r2SCAN+rVV10 gives Pd(SO₄)₂ [C2/m, #12] (at T = 300 K) a volumetric heat capacity at constant volume of 2.06 MJ/(m³ K).
r²SCAN gives rubidium indium pyrophosphate [P2₁/c, #14] (at T = 300 K) a volumetric heat capacity at constant volume of 1.89 MJ/(m³ K).
r²SCAN predicts that Cu3GeO2(PO4)2 [P21/m] (at 300 K) has a volumetric heat capacity at constant volume of 2.52 MJ/(m³ K).
r²SCAN gives AgH₃C₅O₃S [P-1, #2] (at T = 300 K) a volumetric heat capacity at constant volume of 1.76 MJ/(m³ K).